DFT results

* Ca3Fe4V6O24 (space group P-1): r2SCAN+U V/N 13.4 Å³/atom
* TaNbTe4 (space group P1): r2SCAN+rVV10 V/N 26.6 Å³/atom
* MgPbS$_{2}$ (space group I$\bar{4}$2d): PET-MAD-S 1.6 (machine-learned potential) V/N 28.2 Å³/atom
* Cu$_{2}$Mo (space group I4/mmm): vdW-DF-C09 V/N 12.7 Å³/atom
* Pt$_{2}$NiCdO$_{6}$ (space group Cmmm): r2SCAN+U V/N 11.2 Å³/atom
* HgCuRb$_{2}$Br$_{5}$ (space group Cmc2$_{1}$): r2SCAN+rVV10 V/N 31.4 Å³/atom
* BaCa3Sn8 (space group R32): HSE06 V/N 33.5 Å³/atom
* Pu$_{3}$Rb$_{5}$O$_{12}$ (space group P$\bar{6}$2m): r2SCAN+U V/N 18.9 Å³/atom